DFT results

Q: What does r2SCAN+rVV10 give for tin oxide (Sn2O3) in R-3?
A: The cell volume (hexagonal axes) is 503.7 Å³ and the number of formula units Z is 6.

Q: What does r²SCAN give for silver aluminum fluoride (Ag3AlF6) in C2/m?
A: The cell volume is 257.4 Å³ and the number of atoms in the cell is 20.

Q: What does r2SCAN+rVV10 give for C12H6O4·2H2O in P-1?
A: The unit-cell volume (Z = 1) is 269.9 Å³ and the volume per atom is 9.640 Å³.

Q: What does AM05 give for the Pt-Pd-Ni compound PtPdNi4 in F-43m?
A: The volume of the conventional unit cell (24 atoms) is 284.1 Å³.

Q: What does r2SCANh give for ScMoO4 in Pbcn?
A: The conventional cell volume is 274.1 Å³, the number of formula units Z is 4 and the volume per atom is 11.42 Å³.

Task: estimate the rev-vdW-DF2 result for In2Ga2N3Sb in P3m1.
Answer: conventional cell volume (Z = 1) 138.1 Å³

Q: What does r²SCAN give for La14YMg in Amm2?
A: The unit cell volume is 1159 Å³ and the number of formula units Z is 2.

Task: estimate the r2SCAN+rVV10 result for Zn4N2ClF in I-42m.
Answer: unit cell volume 229.3 Å³ and number of formula units Z 2